LAK run on CoNiCuAl in P4mm (remark: another spin order may be lower) finished: magnetic moment = 2.03 μB/formula unit
PBEsol run on Zr2Al3C4 in P63/mmc finished: magnetic moment = 0.00 μB/formula unit
r2SCAN+rVV10 run on PdUCl6 in C2/m finished: magnetic moment = 0.00 μB/formula unit
r2SCAN+rVV10 run on InAs4O6I in P6/mmm finished: magnetic moment = 0.00 μB/formula unit
r2SCAN+U+rVV10 run on ScMoI2Br4 in Pmma finished: magnetic moment = 0.00 μB/formula unit
r2SCAN run on CsRbS in P4/nmm finished: magnetic moment = 0.00 μB/formula unit
rev-vdW-DF2 run on Sr2Sb in I4/mmm finished: magnetic moment = 0.00 μB/formula unit
r2SCAN+rVV10 run on CaNiGe3 in I4mm finished: magnetic moment = 0.00 μB/formula unit
r2SCAN run on Hf4TiSnC4 in P63mc finished: magnetic moment = 0.00 μB/formula unit
TM run on VNi5 in P4/mmm (remark: another spin order may be lower) finished: magnetic moment = 2.43 μB/formula unit
r2SCAN run on Ta3W2Sb2 in I4/mmm finished: magnetic moment = 0.00 μB/formula unit
r2SCAN run on Li2MnTe2 in P-3m1 finished: magnetic moment = 0.00 μB/formula unit